DFT results

Compound; Symmetry; Method; Result
VRh4Pt3; I4/mmm; r²SCAN; "mean Bader charge on vanadium atoms 1.36 e; mean Bader charge on rhodium atoms -0.06 e; mean Bader charge on platinum atoms -0.37 e"
V12CrSn3; Pmmm, #47; r²SCAN; "mean Bader charge on vanadium atoms 0.36 e; mean Bader charge on chromium atoms -0.65 e; mean Bader charge on tin atoms -1.23 e"
LaCu2Sb2O4Te2; I4/mmm, #139; r2SCAN+rVV10; "mean Bader charge on lanthanum atoms 2.16 e; mean Bader charge on copper atoms 0.21 e; mean Bader charge on antimony atoms 1.78 e; mean Bader charge on oxygen atoms -1.33 e; mean Bader charge on tellurium atoms -0.42 e"
Sm2Ta2O7Cl2; C2/m, #12; r²SCAN; "mean Bader charge on samarium atoms 2.22 e; mean Bader charge on tantalum atoms 3.03 e; mean Bader charge on oxygen atoms -1.29 e; mean Bader charge on chlorine atoms -0.75 e"
RaPb2As2; R-3m, #166; r2SCAN+rVV10; "mean Bader charge on radium atoms 1.32 e; mean Bader charge on lead atoms 0.47 e; mean Bader charge on arsenic atoms -1.12 e"
TaV6Al; Amm2, #38; r²SCAN; "mean Bader charge on tantalum atoms -0.49 e; mean Bader charge on vanadium atoms 0.13 e; mean Bader charge on aluminum atoms -0.26 e"
Mg3NbRh4; Pmmm; r²SCAN; "mean Bader charge on magnesium atoms 1.59 e; mean Bader charge on niobium atoms 1.34 e; mean Bader charge on rhodium atoms -1.53 e"
BaCaRh2In4; Amm2, #38; r²SCAN; "mean Bader charge on barium atoms 1.13 e; mean Bader charge on calcium atoms 1.39 e; mean Bader charge on rhodium atoms -1.16 e; mean Bader charge on indium atoms -0.05 e"
Zr2NiSn; P2_1/m, #11; r²SCAN; "mean Bader charge on zirconium atoms 1.43 e; mean Bader charge on nickel atoms -1.58 e; mean Bader charge on tin atoms -1.28 e"
AgRhTe4; P2/m; r2SCAN+rVV10; "mean Bader charge on silver atoms 0.09 e; mean Bader charge on rhodium atoms -0.17 e; mean Bader charge on tellurium atoms 0.02 e"